PET-MAD, harmonic, on a structure that the potential relaxed and DFT didn't predicts that hexagonal AlIrO₃ (P6₃/mmc, #194) has an upper edge divided by lower edge of the lowest-frequency gap in the phonon spectrum computed with a machine-learning force field (1 without a gap) of 1.01, a ZPE (MLIP) of 82.4 meV per atom and a vibrational entropy at 298 K from a machine-learning potential of 70.0 J/(mol K).
PET-MAD, harmonic, on a structure that the potential relaxed and DFT didn't gives trigonal Mg₅P₂Te₂ (P3̄m1, #164) an upper edge divided by lower edge of the lowest-frequency gap in the phonon spectrum computed with a machine-learning force field (1 without a gap) of 1, a ZPE (MLIP) of 36.5 meV per atom and a vibrational entropy at 298 K from a machine-learning potential of 272.7 J/(mol K).
PET-MAD, harmonic, on a structure that the potential relaxed and DFT didn't predicts that Li2Nb3O3 (Cm) has an upper edge divided by lower edge of the lowest-frequency gap in the phonon spectrum computed with a machine-learning force field (1 without a gap) of 1, a ZPE (MLIP) of 61.2 meV per atom and a vibrational entropy at 298 K from a machine-learning potential of 155.2 J/(mol K).
a learned potential, harmonic, on a structure that the potential relaxed and DFT didn't gives monoclinic In₇HfV₇O₂₈(CO₄) (Cm, #8) an upper edge divided by lower edge of the lowest-frequency gap in the phonon spectrum computed with a machine-learning force field (1 without a gap) of 1.02, a ZPE (MLIP) of 76.7 meV per atom and a vibrational entropy at 298 K from a machine-learning potential of 898 J/(mol K).